DFT results

PbBAsO5 (space group P31, no. 144) was studied in r2SCAN, where its phonon cutoff frequency equals 1135 cm^-1, its highest LO phonon frequency at Γ equals 1128 cm^-1, its DOS-weighted average phonon frequency ω_av equals 451 cm^-1, its Θ_D from the first moment of the phonon DOS equals 865 K, its widest phononic band gap equals 35 cm^-1 and its vibrational zero-point energy equals 83.8 meV per atom.
Within r2SCAN, CaSn2O5 (space group Cmcm, no. 63) is found to have a phonon cutoff frequency of 749 cm^-1, a highest LO phonon frequency at Γ of 748 cm^-1, a DOS-weighted average phonon frequency ω_av of 354 cm^-1, a Θ_D from the first moment of the phonon DOS of 680 K, a widest phononic band gap of 0 cm^-1 and a vibrational zero-point energy of 65.9 meV per atom.
Within r2SCAN, LiSr2(CN2)Br3 (space group Fd-3m, no. 227) is found to have a phonon cutoff frequency of 2144 cm^-1, a DOS-weighted average phonon frequency ω_av of 298 cm^-1, a Θ_D from the first moment of the phonon DOS of 573 K, a widest phononic band gap of 748 cm^-1, a vibrational zero-point energy of 55.5 meV per atom and a c_v at 298 K of 0.411 J/(g K).
Within r2SCAN, CsSi(P2O7)F (space group P21, no. 4) is found to have a phonon cutoff frequency of 1289 cm^-1, a highest LO phonon frequency at Γ of 1289 cm^-1, a DOS-weighted average phonon frequency ω_av of 514 cm^-1, a Θ_D from the first moment of the phonon DOS of 985 K, a widest phononic band gap of 91 cm^-1 and a vibrational zero-point energy of 95.5 meV per atom.
CaV(CO3)2 (space group R-3, no. 148) was studied in r2SCAN+U, where its phonon cutoff frequency equals 1553 cm^-1, its highest LO phonon frequency at Γ equals 1553 cm^-1, its DOS-weighted average phonon frequency ω_av equals 562 cm^-1, its Θ_D from the first moment of the phonon DOS equals 1078 K, its widest phononic band gap equals 316 cm^-1 and its vibrational zero-point energy equals 104.5 meV per atom.
RhSbSe (space group P213, no. 198) was studied in r2SCAN, where its phonon cutoff frequency equals 255 cm^-1, its highest LO phonon frequency at Γ equals 255 cm^-1, its DOS-weighted average phonon frequency ω_av equals 174 cm^-1, its Θ_D from the first moment of the phonon DOS equals 334 K, its widest phononic band gap equals 0 cm^-1 and its vibrational zero-point energy equals 32.4 meV per atom.
Within r2SCAN, Ca2InRhO6 (space group P21/c, no. 14) (remark: may be too low, without LO-TO splitting) is found to have a phonon cutoff frequency of 700 cm^-1.
Ba2Mg2As2O (space group C2/m, no. 12) was studied in r2SCAN, where its phonon cutoff frequency equals 602 cm^-1, its highest LO phonon frequency at Γ equals 602 cm^-1, its DOS-weighted average phonon frequency ω_av equals 185 cm^-1, its Θ_D from the first moment of the phonon DOS equals 355 K, its widest phononic band gap equals 201 cm^-1 and its vibrational zero-point energy equals 34.4 meV per atom.